[r2SCAN] IrN2 [P21/c]: unit cell volume (12 atoms) = 111.0 Å³
[PET-OMat-S (machine-learned potential)] Tm2Ni2Al [Immm]: unit cell volume (10 atoms) = 181.4 Å³
[r2SCAN] Ti2Ir3CuSi4 [P-4m2]: unit cell volume = 147.1 Å³, number of formula units Z = 1
[r2SCAN] TiCuGaSi [P4/nmm]: unit cell volume = 113.3 Å³, number of formula units Z = 2
[r2SCAN+rVV10] Cs2LiNbS4 [P-1]: unit cell volume = 486.1 Å³, number of formula units Z = 2
[vdW-DF] Ca2YAgSe4 [P2/m]: unit cell volume = 213.8 Å³, number of atoms in the cell = 8
[PBEsol] Sr2PtCoSi2 [P-4m2]: unit cell volume (6 atoms) = 135.7 Å³, volume per atom = 22.61 Å³
[r2SCAN] Ti4Rh8Ni3Pd [I4/mmm]: unit cell volume (32 atoms) = 430.5 Å³
[HSEsol] K2SeBr2Cl4 [I4/m]: unit cell volume = 505.6 Å³, number of atoms in the cell = 18
[r2SCAN] RuPt [P4/mmm]: unit cell volume (Z = 1) = 28.69 Å³
[PBEsol] Ga7N3As4 [R3m]: unit cell volume (hexagonal axes, 42 atoms) = 734.3 Å³, volume per atom = 17.48 Å³
[r2SCAN] AlCr2S4 [Fd-3m]: unit cell volume = 1013 Å³, number of formula units Z = 8
[r2SCAN] Si3C [R3m]: unit cell volume (hexagonal axes, 12 atoms) = 176.4 Å³, volume per atom = 14.70 Å³
[r2SCAN] SrAuNiBiSb [P4/nmm]: unit cell volume (Z = 2) = 238.2 Å³, volume per atom = 23.82 Å³
[r2SCAN+D3(BJ)] GeI3 [R-3]: unit cell volume (hexagonal axes) = 1027 Å³, number of formula units Z = 6
[vdW-DF-cx] rutile VO2 [P42/mnm]: unit cell volume = 58.26 Å³, number of atoms in the cell = 6, volume per atom = 9.710 Å³
[r2SCAN+rVV10] BaZrSe3 [Pnma]: unit cell volume (20 atoms) = 546.8 Å³
[BEEF-vdW] Tm2ZnS4 [Pnma]: unit cell volume (28 atoms) = 662.2 Å³
[r2SCAN] Zr5Pt3B [P63/mcm]: unit cell volume (Z = 2) = 325.4 Å³, volume per atom = 18.08 Å³
[r2SCAN+D3(BJ)] W2MoSe4Te2 [Cm]: unit cell volume = 399.8 Å³, number of formula units Z = 2
[MACE-MPA-0 (machine-learned potential)] HfTi2N3 [P-3m1]: unit cell volume = 61.94 Å³, number of formula units Z = 1
[r2SCAN] zabuyelite (Li2CO3) [C2/c]: unit cell volume = 232.1 Å³, number of formula units Z = 4
[PET-MAD-S 1.6 (machine-learned potential)] ordered Zn0.5Cd0.5P4 [P-1]: unit cell volume (10 atoms) = 194.6 Å³, volume per atom = 19.46 Å³
[r2SCAN] La3AuSi3 [Imm2]: unit cell volume (Z = 2) = 350.4 Å³
[rigid-ion Morse (force field)] rutile SnO2 [P42/mnm]: unit cell volume (Z = 2) = 71.80 Å³
[r2SCAN] YMo4N5 [Pbcm]: unit cell volume (Z = 8) = 969.6 Å³, volume per atom = 12.12 Å³
[r2SCAN] Li4Ba2SrCaP4 [C2/m]: unit cell volume = 551.8 Å³, number of formula units Z = 2, volume per atom = 22.99 Å³
[r2SCAN] Ca3NiGe3 [C2/m]: unit cell volume (28 atoms) = 610.7 Å³, volume per atom = 21.81 Å³
[r2SCAN50] cubic perovskite calcium stannate: unit cell volume (Z = 1) = 62.36 Å³
[MACE-MPA-0 (machine-learned potential)] IrCoPbO6 [P-31m]: unit cell volume (Z = 2) = 221.9 Å³
[r2SCANh] Ag15CuB16O32 [P1]: unit cell volume = 910.7 Å³, number of formula units Z = 1
[r2SCAN] CsGaS2-mC16: unit cell volume = 505.4 Å³, number of atoms in the cell = 16, volume per atom = 31.59 Å³